r2SCAN+rVV10 predicts that Sr2Ca2Sb2O (space group I4/mmm) has a volume of the unit cell (14 atoms) of 383.5 Å³ and a volume per atom of 27.39 Å³.

PBEsol predicts that Ga5NAs4 (space group Imm2) has a volume of the unit cell of 399.6 Å³ and a number of atoms in the cell of 20.

r2SCAN predicts that Ba2HfSTe2Se (space group Immm) has a volume of the unit cell (Z = 2) of 456.3 Å³ and a volume per atom of 32.59 Å³.

revTPSS gives WOCl4 (space group I4) (remark: it relaxed far from the starting structure) a volume of the unit cell (Z = 2) of 437.4 Å³ and a volume per atom of 36.45 Å³.

PET-MAD-S 1.6 (machine-learned potential) gives Sr3As2 (space group P-3m1) (remark: doubtful: it relaxed to a cell whose proportions differ from the given one's by over 8%) a volume of the unit cell (5 atoms) of 168.3 Å³.

PET-MAD-S 1.6+D3(BJ) (machine-learned potential) predicts that Te (space group P3121) has a volume of the unit cell (3 atoms) of 104.6 Å³ and a volume per atom of 34.88 Å³.

r2SCAN predicts that Sn2Ge3Te5 (space group Immm) has a volume of the unit cell of 577.9 Å³ and a number of formula units Z of 2.

rVV10 predicts that Hg3GeO4 (space group P1) has a volume of the unit cell (8 atoms) of 145.4 Å³.